Computed values

Crystal & Space group & System & Method & Remark & Relative energy E$_{rel}$ (reference: P$\bar{4}$m2 ordering) [meV per atom] \\
\hline
Ta$_2$OsIr$_2$NiZn$_2$ & #21 & C222 order & BEEF-vdW & doubtful: it includes the strain energy of another functional's geometry & 6.394 \\